r2SCAN predicts that CaMgSn2O6 (Pmn21) (on the lattice of CaMgTi2O6) has a mean nearest-neighbour distance of 2.021 Å and a mean bond length between the Sn site and its 6 nearest neighbours of 2.014 Å.
r2SCAN+rVV10 gives HfIr3(110) on top of cubic La2O3(110) (remark: this method failed a lab check: work of separation) a work of separation (WoS) of 2.24 J m⁻².
r2SCAN+U gives Li4CuNi3(PO4)4 (Pm) a crystal density of 3.89 g/cm^3 and a decomposition energy ΔE_d (compound minus competing phases) of 6 meV/atom.
HSE06 gives Tl3InNb4O8F8 (P1) a theoretical min. direct gap of 3.36 eV.
r2SCAN+rVV10 gives SrLaGaS4 (P2_1/m) a ⟨V_Bader⟩(Sr) of 19.2 Å^3, a ⟨V_Bader⟩(La) of 20.9 Å^3, a ⟨V_Bader⟩(Ga) of 11.4 Å^3 and a ⟨V_Bader⟩(S) of 29.7 Å^3.
r2SCAN+rVV10 gives RbScTe2 (P6_3/mmc) an E_hull of 0.0 meV/atom, an atomisation energy per atom of 3.99 eV atom⁻¹, a crystal density of 4.77 g/cm^3 and a formation enthalpy with spin-orbit coupling of -1.465 eV atom⁻¹.
LDA predicts that C5H12Cl2N4OZn (P-1) (under an applied pressure of 6 GPa) has a theoretical smallest direct gap of 3.993 eV.
r2SCAN with HSE06 band edges predicts that Cu vacancy in Cu2CdGeTeS3 (Cm) (in the growth that favours it most) has a ΔH_f (E_F = E_VBM + E_g/2) of 0.08 eV.
r2SCAN predicts that ZnGa14Al (P4/mmm) has a theoretical band-gap energy of 0.0 eV.
r2SCAN+U+rVV10 gives RbCaFe2I8 (P1) an E_hull of 79 meV/atom, a crystal density of 4.23 g/cm^3 and a formation enthalpy with spin-orbit coupling of -0.884 eV atom⁻¹.
r2SCAN gives a neutral S vacancy in Y8P3S4 (C2/m) (S-rich chemical potentials) a ΔE_f of 4.8 eV.
r2SCAN+rVV10 gives niobium(IV) fluoride (I4/mmm) a c_v at 298 K of 0.610 J/g·K.
r2SCAN predicts that HoNiGe2 (Cmcm) has an average volume per atom of 17 Å³ per atom.
r2SCAN+rVV10 predicts that Mg4MnTe4S (I-4) has a spacing between the uppermost valence band and the next one of like spin of 0.00 eV.
r2SCAN gives MgPd2 (Pnma) (remark: metallic, and in good metals electrons carry most of the heat) an electron thermal conductivity k_e at 300 K (WF law) of 150 W/mK, a B/G of 2.94, a speed of sound (longitudinal) of 4.65 km s⁻¹, a speed of sound (transverse waves) of 2.25 km s⁻¹, a mean sound speed of 2.53 km s⁻¹, a Debye temperature θ_D of 303 K and an amorphous limit of the lattice thermal conductivity of 0.83 W/mK.
r2SCAN gives TaNb2Au2 (I4/mmm) a g(E_F) of 0.69 per eV per atom.
HSE12s+SOC predicts that CaLiZrIn (F-43m) has an average volume per atom of 24 Å³ per atom.
r2SCAN gives YCuSeS (P3m1) an E_hull of 3 meV/atom, an atomisation energy per atom of 4.89 eV atom⁻¹ and a crystal density of 5.01 g/cm^3.
r2SCAN+rVV10 with HSE06 band edges predicts that F on Te's site in Cu2MgGeTe4 (I-42m) (in the growth that favours it most) has a ΔH_f (E_F = E_VBM + E_g/2) of 2.41 eV.
r2SCAN predicts that NaLa4AuO8 (Cmmm) has an electron occupation of the 5d subshell per lanthanum atom of 1.2, a band center ε_5d − E_VBM of occupied La states of -2.08 eV, an electron occupation of the 4f subshell per lanthanum atom of 0.2, a band center ε_4f − E_VBM of occupied La states of -1.18 eV, an electron occupation of the 5d subshell per gold atom of 8.7 and a band center ε_5d − E_VBM of occupied Au states of -4.18 eV.
r2SCAN+rVV10 predicts that Na3Pu3SnSe8 (R-3m) has an intraband plasma frequency of 1.04 eV, a Fermi velocity v_F (rms) of 1.39 ×10⁵ m/s, a ρ_0 × λ of 153 ×10⁻¹⁶ Ω m², a lowest plasma frequency ω_p of 0.39 eV, a largest principal value of ω_p of 1.24 eV and a ρλ product along the best axis of 110 ×10⁻¹⁶ Ω m².
r2SCAN gives SrVHO2 (P4/mmm) an E_hull of 0.0 meV/atom, an atomisation energy per atom of 5.18 eV atom⁻¹ and a crystal density of 5.04 g/cm^3.
B3LYP predicts that ytterbium hexaboride (Pm-3m) has a total magnetic moment per atom of 0.0 μ_B/atom.
SevenNet-l3i5 (machine-learned potential) predicts that Ba2Sc2O5 (P4/mmm) has an average volume per atom of 16 Å³ per atom.
mBEEF predicts that Li2SiSeO6 (R3) (in the Li2SiTeO6 lattice) has a theoretical smallest direct gap of 3.256 eV.
r2SCAN+rVV10 gives C12H14N2O4S (Pc) a m*_DOS (electrons) of 8.7 m_e, a N_C (300 K) of 6.5e+20 per cm³, an energy offset of the second conduction band from the first of 0.00 eV, a hole effective mass m_h* of 4.7 m_e, a valence-band density-of-states effective mass of 6.2 m_e and an effective density of states for holes at T = 300 K of 3.9e+20 per cm³.
r2SCAN+rVV10 predicts that AuInSb (P3m1) has a density of states at the Fermi level with spin-orbit coupling of 0.50 per eV per atom.
HSE06+SOC predicts that Cu9SbAs2S12 (I-42m) has a conductivity-to-relaxation-time ratio (undoped, a direction, 300 K) of 1.8e-05 ×10¹⁸ per Ω m s, a conductivity-to-relaxation-time ratio (undoped, a direction, 600 K) of 0.023 ×10¹⁸ per Ω m s, a conductivity-to-relaxation-time ratio (undoped, a direction, 900 K) of 0.31 ×10¹⁸ per Ω m s, a σ_c/τ (undoped, 300 K) of 1.1e-05 ×10¹⁸ per Ω m s, a σ_c/τ (undoped, 600 K) of 0.012 ×10¹⁸ per Ω m s and a σ_c/τ (undoped, 900 K) of 0.15 ×10¹⁸ per Ω m s.
rMS-RPBEl predicts that Fe on the Ru site in ruthenium monoboride (Immm) (25% Fe-doped) has a DOS within ~0.4 eV of E_F of 0.369 states/eV per atom.
r2SCAN gives Sc3Mg7 (C2/m) a shear modulus of elasticity of 26.1 GPa, a Young's modulus of elasticity of 65.8 GPa, a Poisson ratio of 0.26, a crystal density of 2.22 g/cm^3, a hydrostatic bulk modulus of 46.5 GPa and a universal elastic anisotropy index of 5.0.
r2SCAN gives Ti2MnIr2ZnAl2 (P-4m2) a mean Bader charge on titanium atoms of 1.45 e, a mean Bader charge on manganese atoms of -0.45 e, a mean Bader charge on iridium atoms of -2.98 e, a mean Bader charge on zinc atoms of -0.30 e and a mean Bader charge on aluminum atoms of 1.91 e.
r2SCAN predicts that Ca4RuZn (C2/c) has a ⟨V_Bader⟩(Ca) of 19.2 Å^3, a ⟨V_Bader⟩(Ru) of 44.0 Å^3 and a ⟨V_Bader⟩(Zn) of 54.7 Å^3.